ordered In0.875Al0.125As (F-43m) by Boltzmann equation in r2SCAN → ratio of the best direction's lattice thermal conductivity to the worst's at 300 K by the Boltzmann equation in r2SCAN 1.00, lattice thermal conductivity in its worst direction at 300 K by the Boltzmann equation in r2SCAN 16.67 W/(m K), mean width of the phonons, as a share of their frequency, at 300 K by the Boltzmann equation in r2SCAN 0.80 %, mean lattice thermal conductivity in r2SCAN at 300 K 16.7 W/(m K)
Sm2Mn2Fe15 (R-3m) by r²SCAN (remark: 4f moments left out) → largest atomic moment 3.55 μB, magnetisation 1.94 T, size of the spin polarisation at Fermi level 66 %, lead of parallel spins over the best other order 46 meV per magnetic atom